Computed values

| Formula | Symmetry | Theory | Result |
|---|---|---|---|
| Cs2LiTiF6 | C2/m | r²SCAN+U | formation enthalpy -3.36 eV/atom |
| Ta2WCo | Fm-3m | PBEsol+DMFT | highest long-lived on-site d-electron moment in the paramagnetic (PM) phase 0.633 Bohr magnetons; maximum instantaneous local moment of a d shell 1.560 Bohr magnetons; m*/m_band 1.705 |